First-principles data

Within HSEsol, CaCu5-type lanthanum pentanickel is found to have a local spin moment on Ni of 0.69 μ_B.